Simulation summary

Formula; Space group; Method; Remark; Result; lab value
K4ScPu3O12; Im-3m; r2SCAN meta-GGA; -; magnetic polarization J 0.28 T; -
UInNa₂Cl₈; P2/m, monoclinic; r2SCAN+U; -; magnetic polarization J 0.11 T; -
K2NaMgF6; Fm-3m; r2SCAN meta-GGA; -; "magnetic polarization J 0.082 T; spin polarization at the Fermi level -100 %"; -
C₃₀H₂₆CuN₄O₄; P1̄, triclinic; r2SCAN+rVV10; -; magnetic polarization J 0.019 T; -
Co2VSi; Fm-3m; r2SCAN meta-GGA; -; "magnetic polarization J 0.78 T; spin polarization at the Fermi level 100 %"; -
YTi3Fe8; R3m; r2SCAN meta-GGA; -; "magnetic polarization J 0.93 T; spin polarization at the Fermi level -20 %"; -
Mo₂MgCuBa₂F₁₄; C2/c, monoclinic; r2SCAN+U; -; magnetic polarization J 0.21 T; -
Cu₃Ba₂O₄Br₂; I4/mmm, tetragonal; r2SCAN+U; -; magnetic polarization J 0.051 T; -
ZnFr₃F₆; Fm3̄m, cubic; r2SCAN meta-GGA; -; "magnetic polarization J 0.054 T; spin polarization at the Fermi level -100 %"; -
Ni₄Cu₃BiO₁₂; Im3̄, cubic; r2SCAN+U; -; "magnetic polarization J 0.25 T; spin polarization at the Fermi level 99 %"; -
Ti5Fe4In; P4/mmm; r2SCAN meta-GGA; -; "magnetic polarization J 0.13 T; spin polarization at the Fermi level -20 %"; -
Na2PaBr6; P42/mnm; r2SCAN+rVV10; -; magnetic polarization J 0.039 T; -
PuPbO₄; Pbcm, orthorhombic; r2SCAN+U; -; magnetic polarization J 0.26 T; -
FrCr3S5; C2/m; r2SCAN meta-GGA; -; magnetic polarization J 0.19 T; -
Cr₄CeSe₈; R3̄m, rhombohedral; r2SCAN meta-GGA; -; "magnetic polarization J 0.46 T; spin polarization at the Fermi level 100 %"; -
Fe₃Te₄; R3̄, rhombohedral; r2SCAN meta-GGA; -; "magnetic polarization J 0.51 T; spin polarization at the Fermi level 43 %"; -
NiCu₂AgCl₆; R3̄, rhombohedral; r2SCAN+U; -; "magnetic polarization J 0.055 T; spin polarization at the Fermi level 100 %"; -
Ni₂MgO₄; Cmcm, orthorhombic; r2SCAN+U; -; "magnetic polarization J 0.37 T; spin polarization at the Fermi level 100 %"; -
FeTi₅Sb₃; P6₃/mcm, hexagonal; r2SCAN meta-GGA; -; "magnetic polarization J 0.094 T; spin polarization at the Fermi level 35 %"; -
Ba₃SiF; C2/m, monoclinic; r2SCAN+rVV10; -; "magnetic polarization J 0.060 T; spin polarization at the Fermi level 73 %"; -
FeC₆O₄Cl₂·3H₂O; C2/c, monoclinic; r2SCAN+U+rVV10; -; magnetic polarization J 0.20 T; -
CuZrMg₂; P4mm, tetragonal; r2SCAN meta-GGA; -; "magnetic polarization J 0.12 T; spin polarization at the Fermi level 12 %"; -
D019 Fe3Ge; P63/mmc; r2SCAN meta-GGA; -; "magnetic polarization J 1.81 T; spin polarization at the Fermi level -25 %"; saturation moment per atom = 1.65 μB (ε (hexagonal))
GaCoTi; P6̄2m, hexagonal; r2SCAN meta-GGA; -; "magnetic polarization J 0.032 T; spin polarization at the Fermi level 12 %"; -
Np₃CeRb₃S₈; R3̄m, rhombohedral; r2SCAN+rVV10; -; "magnetic polarization J 0.31 T; spin polarization at the Fermi level 100 %"; -
Ba2CoNpO6; Fm-3m; r2SCAN+U; -; magnetic polarization J 0.32 T; -
AmAl₂Br₈; P2/c, monoclinic; r2SCAN+rVV10; -; magnetic polarization J 0.23 T; -
C₁₂H₉Cl₂CuN₃S; Cc, monoclinic; r2SCAN+rVV10; -; magnetic polarization J 0.038 T; -
AmNaFr₂Br₆; Fm3̄m, cubic; r2SCAN+rVV10; -; magnetic polarization J 0.19 T; -
ZrCrCoO₅; P2₁/c, monoclinic; r2SCAN+U; the magnetic order is undecided; "magnetic polarization J 0.43 T; FM stabilisation energy against the most favourable competing order 0.0 meV per magnetic atom"; -
CsPuO2; R-3m; r2SCAN meta-GGA; -; "magnetic polarization J 0.73 T; spin polarization at the Fermi level 92 %"; -
PuCu₃Rb₄Cl₁₂; Fmmm, orthorhombic; r2SCAN+U+rVV10; -; "magnetic polarization J 0.069 T; spin polarization at the Fermi level 73 %"; -